DFT results

We ran r2SCAN with HSE06 band edges on hydrogen at an interstitial site in BaSr4Au2O8 in I4/mmm and found that its ZPL for capture of a valence-band hole (initial charge state 0) is 2.10 eV, its Franck–Condon relaxation energy on hole trapping by the 0 charge state is 1.03 eV, its average phonon energy for hole capture in charge state 0 is 61 meV, its S (Huang–Rhys, lower bound) for h⁺ capture at q = 0 is 17.0, its classical activation barrier to radiationless hole capture at a centre of charge 0 is 0.28 eV and its free-to-bound emission peak (radiative hole capture, initial q = 0) is 1.07 eV.